[r²SCAN] Fr₅CuO₂Te (P4/mmm) (remark: without LO-TO splitting): highest phonon wavenumber at q = 0 (without LO–TO splitting) = 604 1/cm